Computed values

With G0W0 from r2SCAN, we obtain for CrTiTaO6 in P42nm (start: r²SCAN) a fundamental gap from single-shot GW on top of r²SCAN of 2.95 eV, a minimum spin-conserving direct band gap (r2SCAN+G0W0) of 2.99 eV, an exchange splitting of the conduction band minimum from G0W0 on top of r2SCAN of 0.00 eV and an exchange splitting of the valence band maximum from G₀W₀ on top of r²SCAN of 0.00 eV.